DFT results

r2SCAN+rVV10 predicts that a (100)-oriented surface of Sr(XeF₂)₃(PF₆)₂ (space group C2/m) (2 F (out of 3 F) termination above 2 Xe and F, from the bulk band edges) has a surface ionization potential (IP) of 9.08 eV.
Experimentally, PbTiO3 (P4mm) has a surface ionisation energy of 6.9 eV (valence band maximum relative to vacuum). r2SCAN meta-GGA gives a (011)-oriented surface of PbTiO₃ (lead(II) titanate) (space group P2₁/m) (Pb termination above O, from the bulk band edges) a surface ionization potential (IP) of 5.79 eV.
HSE06 hybrid DFT gives the (001) surface of LaP7 (space group P21/c) (ending in P over P, P and P, from the bulk band edges) a surface ionization potential (IP) of 5.91 eV.
rVV10 gives a sheet of Y₂GeCl₂ (space group P3̄m1) (thickness of 2 layers) a surface ionization potential (IP) of 4.41 eV.